r²SCAN predicts that the copper zinc tin sulfide Cu2ZnSnS4 in I-42m, no. 121 (T/K = 300) has a cutoff frequency for 50% of the phonon heat transport of 40 1/cm and a cutoff frequency for 90% of the phonon heat transport of 82 1/cm.
r2SCAN, from the optical spectrum gives the bismuth oxide BiO2 in P42/mnm, no. 136 a free-carrier plasma frequency ω_p of 3.63 eV.
vdW-DF2 predicts that a neutral vacant Cu site (next to 3 Al and 6 Y) in YCuAl intermetallic in P-62m, no. 189 (27-atom simulation cell) has a D(E) averaged from about 0.4 eV below to about 0.4 eV above E_F of 0.622 states/eV per atom.
r²SCAN gives CdNa4TeO6 in C2, no. 5 an energy above the hull (EAH) of 0.0 meV/atom, an E_coh of 3.71 eV/atom, a mass density of 4.80 g/cm^3 and a formation enthalpy with spin-orbit coupling of -1.648 eV/atom.
r2SCAN with HSE06 band edges predicts that YCo5 on AlN(0001) (remark: this method failed its lab check) has a Schottky barrier height for electrons of 2.67 eV and a Schottky barrier height for holes of 2.93 eV.
HSE06 + SOC gives conduction-band electrons in magnesium cadmium telluride MgCdTe2 in Cm, no. 8 a largest ratio of power factor to scattering time at 900 K with a thermopower of at least 100 μV/K in magnitude of 7.6 ×10¹⁰ W/(m K² s).
PBEsol gives the barium bismuth oxide Ba3BiO in Pm-3m, no. 221 (ε_biax = +2% in the (111) plane) a calculated band gap E_g of 0.0 eV.
r²SCAN predicts that the potassium yttrium copper bromide KY2CuBr8 in P-1, no. 2 has a r2SCAN gap without SOC of 2.20 eV.
AM05 predicts that the barium cadmium gold arsenide BaCdAu2As2 in P-3m1, no. 164 has a calculated band gap E_g of 0.0 eV.
r2SCAN+rVV10 predicts that the mercury gold selenide HgAu2Se2 in C2/m, no. 12 has a selenium electric field gradient (V_zz) of 15.8 ×10²¹ V/m² and a Se quadrupolar asymmetry parameter η_Q of 0.77.
r2SCAN+rVV10 predicts that CoSCl in C2/m, no. 12 has an average Bader charge of Co of 0.88 e, an average Bader charge of S of -0.37 e and an average Bader charge of Cl of -0.50 e.
r²SCAN gives Mg14ZrMn intermetallic in Amm2, no. 38 a density of states at the Fermi level of 0.40 per eV per atom.
r²SCAN gives the cesium rubidium cerium fluoride CsRbCeF6 in P-31c, no. 163 a cesium electric field gradient (V_zz) of 6.27 ×10²¹ V/m², a Cs quadrupolar asymmetry parameter η_Q of 0.00, a Cs NQCC (absolute value) of 0.520 MHz, a highest Cs NQR frequency of 0.111 MHz, a rubidium electric field gradient (V_zz) of 4.05 ×10²¹ V/m² and a Rb quadrupolar asymmetry parameter η_Q of 0.00.
r2SCAN+rVV10 gives the barium bismuth selenide Ba3Bi2Se6 in C2/m, no. 12 an elastic stiffness constant C44 of 12.2 GPa, an elastic stiffness constant C55 of 18.1 GPa, an elastic stiffness constant C66 of 28.9 GPa, an elastic stiffness constant C15 of 0.0 GPa, an elastic stiffness constant C25 of -1.9 GPa and an elastic stiffness constant C35 of -2.1 GPa.
r²SCAN gives Sc3PdAg2 intermetallic in P4/mmm, no. 123 an average volume per atom of 19 A^3/atom.
PBEsol gives full-Heusler SnPd2Y (remark: without LO-TO splitting) an ω_max(Γ) of 174 1/cm.
r²SCAN predicts that the lanthanum tin carbide La5Sn3C in P63/mcm, no. 193 has a mean atomic spin moment of tin including its induced spin density of 0.14 Bohr magnetons and a mean atomic spin moment of carbon including its induced spin density of 0.06 Bohr magnetons.
SevenNet-l3i5 (machine-learned potential) gives CuCo4Ni3 in C2/m a shear modulus (VRH average) of 92.44 GPa, a polycrystalline Young's modulus (Hill) of 242.8 GPa, a Poisson's ratio from the Hill-averaged bulk and shear moduli of 0.314, a polycrystalline P-wave velocity of 6.125 km/s, a transverse elastic wave velocity in the polycrystal of 3.192 km/s and a θ_D^el of 479.9 K.
r²SCAN predicts that the rubidium lanthanum palladium hydride RbLaPd2H6 in C2/c, no. 15 has a VB1–VB2 splitting of 0.19 eV.
rev-vdW-DF2 predicts that the thallium osmium oxide Tl4OsO5 in I4, no. 79 has a net magnetic moment μ of 0.0 μB/atom.
r2SCAN+rVV10 with HSE06 band edges predicts that As vacancy in BaAs2 in Pc (site 2a at 0.11 0.49 0.24, in the growth that favours it most) has a midgap formation energy of 0.50 eV.
r²SCAN gives Y2Si3O3N4 melilite an average volume per atom of 12 A^3/atom.
MACE-MPA-0 (machine-learned potential) gives Sc2VNiO6 in P21/c a lowest q = 0 optical phonon frequency ν_opt (minus sign if imaginary) of 101.7 1/cm.
r²SCAN gives the (3 1 1) surface of zinc aluminum selenide ZnAl2Se4 in Fd-3m, no. 227 an E_surf of 0.5 J/m².